First-principles data

Compound, Symmetry, Method, Result
InAlN2, "P3m1, no. 156", PET-OMat-S (machine-learned potential), unit cell volume 212.1 Å³; number of formula units Z 4; volume per atom 13.25 Å³
MgPt, R-3m, DFT (r2SCAN), "unit cell volume (hexagonal axes, Z = 3) 96.30 Å³"
Li6BiSb, P4/mmm, DFT (r2SCAN), volume of the unit cell (8 atoms) 144.1 Å³
KSrAg2Te4, I4mm, hybrid DFT (HSE06), volume of the conventional unit cell 488.0 Å³; number of formula units Z 2
Sr4Pt2Pd, R-3m, vdW-DF-C09, unit cell volume (hexagonal axes) 562.2 Å³; number of atoms in the cell 21
Hf2N2Te, "P-3m1, no. 164", r2SCAN+rVV10, cell volume V 81.00 Å³; number of atoms in the cell 5
indium pyrosilicate, "C2/m, no. 12", DFT (PBE), volume of the conventional unit cell (22 atoms) 274.0 Å³; volume per atom 12.45 Å³
Cu2BiSbS4, "Pmn21, no. 31", DFT (r2SCAN), unit cell volume (Z = 2) 342.8 Å³
InHfSbS5, Pnma, r2SCAN+rVV10, unit cell volume (32 atoms) 783.0 Å³
Ta2PtSn3, "Cmcm, no. 63", DFT (r2SCAN), unit cell volume 510.5 Å³; number of atoms in the cell 24; volume per atom 21.27 Å³
FeCo3, "P-3m1, no. 164", SevenNet-l3i5 (machine-learned potential), volume of the conventional unit cell 83.39 Å³; number of formula units Z 2
K3MoO5, "P21/c, no. 14", r2SCAN+U, unit cell volume (Z = 4) 679.3 Å³
BeHgZnSe3, "Imm2, no. 44", PET-OMAD-S (machine-learned potential), unit cell volume (Z = 2) 267.4 Å³
LiPbP3O9, "P-1, no. 2", r2SCAN+rVV10, unit cell volume 346.9 Å³; number of formula units Z 2
CuPt-ordered GaAlAs2, -, PET-MAD-S 1.6 (machine-learned potential), unit cell volume (hexagonal axes) 274.4 Å³; number of formula units Z 3
Ga2SbBi, "I-42d, no. 122", DFT (PBEsol), unit cell volume 481.1 Å³; number of atoms in the cell 16
trirutile-type lithium hexafluorogermanate, -, r2SCAN+rVV10, unit cell volume 178.7 Å³; number of formula units Z 2
NaNd2Co2Si2, I4/mmm, DFT (PBEsol), unit cell volume 297.6 Å³; number of atoms in the cell 14
ZrPtSSe3, "Pm, no. 6", HSE06+D3, cell volume V 135.8 Å³; number of atoms in the cell 6; volume per atom 22.63 Å³
Gd3Ir, "Pnma, no. 62", r2SCAN+rVV10, cell volume (16 atoms) 438.6 Å³
ordered Cs0.5Rb0.5H, "R-3m, no. 166", r2SCAN+rVV10, unit cell volume (hexagonal axes) 344.0 Å³; number of atoms in the cell 12
Sc2ZrZn5, "Amm2, no. 38", DFT (r2SCAN), unit cell volume 276.3 Å³; number of atoms in the cell 16
CaMgGe, "P4/nmm, no. 129", DFT (r2SCAN), cell volume V 141.4 Å³; number of formula units Z 2
BaCuAuP4, "Fdd2, no. 43", DFT (PBEsol), volume of the conventional unit cell 1176 Å³; number of atoms in the cell 56